DFT results

| Crystal | Space group | Theory | Result |
|---|---|---|---|
| HgUO2(TeO3)2 | No. 12 | r²SCAN+rVV10 | VB effective density of states at room temperature 4.1e+19 cm^-3; valence-band separation E_v1 − E_v2 0.70 eV |
| CrP2O6 | No. 15 | r²SCAN+U | VB effective density of states at room temperature 6.3e+20 cm^-3; energy separation to the next valence band of the same spin 0.00 eV; magnitude of the VBM offset between spin channels 0.39 eV |
| U2AmO6 | No. 3 | r²SCAN+U | VB effective density of states at room temperature 1e+20 cm^-3; energy separation to the next valence band of the same spin 0.02 eV; magnitude of the VBM offset between spin channels 2.70 eV |
| CaMn2(P2O7)2 | No. 1 | r²SCAN+U | VB effective density of states at room temperature 2.8e+20 cm^-3; energy separation to the next valence band of the same spin 0.17 eV; magnitude of the VBM offset between spin channels 0.04 eV |
| AlAmTeO6 | P-31c | r²SCAN | VB effective density of states at room temperature 1.1e+21 cm^-3; energy separation to the next valence band of the same spin 0.00 eV; magnitude of the VBM offset between spin channels 2.24 eV |
| NaEuTiNbO6F | Imma | r²SCAN | VB effective density of states at room temperature 1e+20 cm^-3; energy separation to the next valence band of the same spin 0.00 eV; magnitude of the VBM offset between spin channels 0.05 eV |
| CaMn2SnO6 | No. 146 | r²SCAN+U | VB effective density of states at room temperature 7.1e+19 cm^-3; energy separation to the next valence band of the same spin 0.24 eV; magnitude of the VBM offset between spin channels 1.82 eV |
| C8H10MnN12 | No. 2 | r²SCAN+rVV10 | VB effective density of states at room temperature 2.8e+20 cm^-3; energy separation to the next valence band of the same spin 0.14 eV; magnitude of the VBM offset between spin channels 1.21 eV |